Simulation summary

isotropic Eliashberg theory in r²SCAN predicts that TbAl2Ge2 (#164) has an isotropic Eliashberg T_c of 0.0 K.